First-principles data

Formula, Space group, Functional, "Relative change in magnetic moment per unit volumetric strain, (dM/M)/(dV/V)", Hydrostatic bulk modulus [GPa]
MnScSe3, R-3, r²SCAN, 0.52, 65.9